Simulation summary

Within r²SCAN+rVV10, the (0001) surface of Bi2In2Se5 [#164] (outermost layer Se, subsurface Bi) is found to have a surface relaxation Δz of the outer Se atoms (relative to the slab center, outward positive) of -0.01 Å.